Simulation summary

With TASK, we obtain for epsilon-vanadyl phosphate (Cc) a calculated Eg^dir − Eg (TASK) of 0.03 eV.
Calculations on Ga2SiS (I-42d) with TASK yield a calculated Eg^dir − Eg (TASK) of 0.23 eV.